zircon-type scandium vanadate (No. 141) was studied in vdW-DF2, where its unit cell volume (Z = 4) equals 300.2 Å³.